First-principles data

With PET-OMAD-S (machine-learned potential), we obtain for BeCd3S4 (space group I-42m) a unit cell volume of 344.2 Å³ and a number of formula units Z of 2. Calculations on TaW₃S₇Te (space group #156) with HSE06+D3(BJ) yield a unit cell volume (12 atoms) of 213.8 Å³ and a volume per atom of 17.82 Å³. With r2SCAN+rVV10, we obtain for CsTe₄ (space group #14) a unit cell volume of 810.4 Å³ and a number of formula units Z of 4. With EAM (force field), we obtain for TiTaMoAl (space group #216) a unit cell volume of 280.2 Å³ and a number of atoms in the cell of 16. Calculations on Cd₅Hg₂Te₇ (space group #160) with r²SCAN yield a unit cell volume (hexagonal axes) of 1485 Å³ and a number of atoms in the cell of 42. Calculations on Hf₄CN₂ (space group #119) with GGA-PBEsol yield a unit cell volume (14 atoms) of 186.2 Å³ and a volume per atom of 13.30 Å³. Calculations on Ge2N2O (space group Cmc21) with MACE-MPA-0 (machine-learned potential) yield a unit cell volume (20 atoms) of 283.1 Å³. With r2SCAN+U, we obtain for Sm₂FeSbO₇ (space group #74) a unit cell volume of 558.4 Å³, a number of atoms in the cell of 44 and a volume per atom of 12.69 Å³. With GGA-PBEsol, we obtain for FrK3I4 (space group Cmmm) a unit cell volume of 754.2 Å³ and a number of atoms in the cell of 16. Calculations on LaSO (space group #64) with PET-OMAD-S (machine-learned potential) yield a unit cell volume (24 atoms) of 460.8 Å³. With r2SCAN+U, we obtain for La₂Ni₂O₅ (space group #15) a unit cell volume (36 atoms) of 458.3 Å³ and a volume per atom of 12.73 Å³. Calculations on B₈AsP₃Sb₄ (space group #119) with MACE-MPA-0 (machine-learned potential) yield a unit cell volume (Z = 2) of 486.5 Å³ and a volume per atom of 15.20 Å³.